Within HSE06 fit to orders, Monte Carlo, monoclinic platinum fluoride PtF₂ (space group P2₁/c) (remark: classical, and 451 K with the quantum factor) is found to have a Néel temperature by the fit to orders in HSE06 of 225 K.